First-principles data

crystal, symmetry, system, functional, remark, substitution energy [eV]
β-Y2Si2O7, C2/m, "Hf substituting for Y, 1 in 6", r²SCAN, doubtful, 2.88
A15 V3Pd, Pm-3n, "Mo substituting for V, 1 in 24", rMS-RPBEl, doubtful: it includes the strain energy of another functional's geometry, 0.34
CoAl2, "P4/mmm, No. 123", "Pb_Al defect, 1 of 16 replaced", PET-OMat-S (machine-learned potential), -, 2.14
Ba6SSe5, "C2/m, No. 12", "Sb_Se defect (site 2 of 3), 1 of 20 replaced", r²SCAN, -, 3.44
IrSn2, "Fm-3m, No. 225", "Zn_Sn defect, 1 of 16 replaced", PBEsol, doubtful, 0.53
Hf3ZrS5Se3, "P3m1, No. 156", "Lu_Hf defect (site 2 of 3), 1 of 9 replaced", PBEsol, doubtful: it includes the strain energy of another functional's geometry, 0.13
SrCdSbBr, "R-3m, No. 166", "As_Sb defect, 1 of 8 replaced", r2SCAN+D3(BJ), -, -0.23
Sc6CoAg2, "Amm2, No. 38", "Zr_Sc defect (site 2 of 4), 1 of 18 replaced", MACE-MPA-0 (machine-learned potential), doubtful, 0.08
Zn2Ti3O8, "C2/m, No. 12", "Sb_Zn defect, 1 of 4 replaced", r2SCAN+D3(BJ)-ATM, -, 2.43
VWCr2, "P4/mmm, No. 123", "Bi_W defect, 1 of 8 replaced", optB86b-vdW, doubtful: it includes the strain energy of another functional's geometry, 2.78
Bi2Fe4O9, "Pbam, No. 55", "As_Bi defect, 1 of 4 replaced", HSE06, not the ground state; doubtful: it includes the strain energy of another functional's geometry, -0.08
WAs2 (tungsten diarsenide), "C2/m, No. 12", "Zn_W defect, 1 of 12 replaced", LDA, doubtful: it includes the strain energy of another functional's geometry, 1.30